Computed values

orthorhombic tantalum oxytrifluoride (Cmcm) was studied in r2SCAN+rVV10, where its electron effective mass m* (in-plane) equals 0.44 mₑ, its m*_DOS (electrons) equals 1.9 mₑ, its effective density of states in the conduction band at 300 K equals 6.7e+19 cm^-3, its energy offset of the second conduction band from the first equals 1.22 eV, its hole effective mass equals 1.4 mₑ and its hole effective mass parallel to the layers equals 0.96 mₑ.
Within r2SCAN+rVV10, monoclinic Ca2(O2)Cl2 (C2/m) is found to have an electron effective mass m* (in-plane) of 0.90 mₑ, a m*_DOS (electrons) of 7.5 mₑ, an effective density of states in the conduction band at 300 K of 5.1e+20 cm^-3, an energy offset of the second conduction band from the first of 2.28 eV, a hole effective mass of 2.8 mₑ and a hole effective mass parallel to the layers of 1.9 mₑ.
triclinic In2SiS3 (P-1) was studied in r2SCAN+rVV10, where its electron effective mass m* (in-plane) equals 0.51 mₑ, its m*_DOS (electrons) equals 1.0 mₑ, its effective density of states in the conduction band at 300 K equals 2.6e+19 cm^-3, its energy offset of the second conduction band from the first equals 0.57 eV, its hole effective mass equals 0.74 mₑ and its hole effective mass parallel to the layers equals 0.85 mₑ.
triclinic Tl2PbSnF6 (P1) was studied in r2SCAN, where its electron effective mass m* (in-plane) equals 1.1 mₑ, its m*_DOS (electrons) equals 1.6 mₑ, its effective density of states in the conduction band at 300 K equals 5.1e+19 cm^-3, its energy offset of the second conduction band from the first equals 0.29 eV, its hole effective mass equals 2.3 mₑ and its hole effective mass parallel to the layers equals 2.9 mₑ.